Computed values

compound & symmetry & theory & result \\
\hline
monoclinic Y$_5$LaS$_6$ & No. 12 & r²SCAN & elastic tensor component C$_{44}$ 76.6 GPa; elastic tensor component C$_{55}$ 76.2 GPa; elastic tensor component C$_{66}$ 50.6 GPa; elastic tensor component C$_{15}$ -36.4 GPa; elastic tensor component C$_{25}$ 36.1 GPa; elastic tensor component C$_{35}$ -0.1 GPa \\
monoclinic Ba$_5$Si & No. 12 & r²SCAN & elastic tensor component C$_{44}$ 6.1 GPa; elastic tensor component C$_{55}$ 5.5 GPa; elastic tensor component C$_{66}$ 6.5 GPa; elastic tensor component C$_{15}$ 1.8 GPa; elastic tensor component C$_{25}$ -2.0 GPa; elastic tensor component C$_{35}$ -0.9 GPa \\
triclinic RePCl$_9$ & No. 2 & r2SCAN+rVV10 & elastic tensor component C$_{44}$ 7.5 GPa; elastic tensor component C$_{55}$ 8.2 GPa; elastic tensor component C$_{66}$ 10.2 GPa; elastic tensor component C$_{14}$ 0.8 GPa; elastic tensor component C$_{15}$ -1.2 GPa; elastic tensor component C$_{16}$ -2.8 GPa \\
Y4In3Ga & P4/mmm & r²SCAN & elastic tensor component C$_{11}$ 79.2 GPa; elastic tensor component C$_{12}$ 53.8 GPa; elastic tensor component C$_{13}$ 58.1 GPa; elastic tensor component C$_{33}$ 72.4 GPa; elastic tensor component C$_{44}$ 49.0 GPa; elastic tensor component C$_{66}$ 50.5 GPa \\
orthorhombic CuHf$_2$LaP$_4$ & No. 63 & r²SCAN & elastic tensor component C$_{44}$ 48.4 GPa; elastic tensor component C$_{55}$ 61.3 GPa; elastic tensor component C$_{66}$ 90.5 GPa \\
monoclinic C$_8$H$_3$Cl$_2$CuNO$_4$ & No. 14 & r2SCAN+rVV10 & elastic tensor component C$_{46}$ 1.2 GPa \\
NaYP2O7 & P21 & r²SCAN & elastic tensor component C$_{46}$ -1.3 GPa \\
hexagonal Hg$_2$Ho & No. 191 & r²SCAN & elastic tensor component C$_{11}$ 152 GPa; elastic tensor component C$_{12}$ 72.4 GPa; elastic tensor component C$_{13}$ 44.5 GPa; elastic tensor component C$_{33}$ 93.1 GPa; elastic tensor component C$_{44}$ 27.7 GPa \\
MnFe3Cr2(PO4)6 & P1 & r2SCAN+U & elastic tensor component C$_{11}$ 213 GPa; elastic tensor component C$_{12}$ 127 GPa; elastic tensor component C$_{13}$ 121 GPa; elastic tensor component C$_{22}$ 233 GPa; elastic tensor component C$_{23}$ 119 GPa; elastic tensor component C$_{33}$ 245 GPa \\
Ba2PdF6 & Cmce & r²SCAN & elastic tensor component C$_{11}$ 92.9 GPa; elastic tensor component C$_{12}$ 49.1 GPa; elastic tensor component C$_{13}$ 48.9 GPa; elastic tensor component C$_{22}$ 75.2 GPa; elastic tensor component C$_{23}$ 52.0 GPa; elastic tensor component C$_{33}$ 75.4 GPa \\
monoclinic GaZn$_2$AsO$_6$ & No. 15 & r²SCAN & elastic tensor component C$_{46}$ 8.5 GPa \\
orthorhombic Cs$_2$S$_3$ & No. 36 & r2SCAN+rVV10 & elastic tensor component C$_{44}$ 6.7 GPa; elastic tensor component C$_{55}$ 9.8 GPa; elastic tensor component C$_{66}$ 11.9 GPa \\
monoclinic YLi$_3$I$_6$ & No. 5 & r2SCAN+rVV10 & elastic tensor component C$_{46}$ -1.0 GPa \\
orthorhombic CdNdCsTe$_3$ & No. 63 & r2SCAN+rVV10 & elastic tensor component C$_{44}$ 6.3 GPa; elastic tensor component C$_{55}$ 17.1 GPa; elastic tensor component C$_{66}$ 15.0 GPa \\
VO(SO4)·6H2O & P-1 & r2SCAN+U+rVV10 & elastic tensor component C$_{24}$ -2.3 GPa; elastic tensor component C$_{25}$ -2.1 GPa; elastic tensor component C$_{26}$ 13.6 GPa; elastic tensor component C$_{34}$ -2.9 GPa; elastic tensor component C$_{35}$ -3.0 GPa; elastic tensor component C$_{36}$ 3.5 GPa \\
MgPtSi & Pnma & r²SCAN & elastic tensor component C$_{44}$ 78.7 GPa; elastic tensor component C$_{55}$ 18.4 GPa; elastic tensor component C$_{66}$ 40.3 GPa \\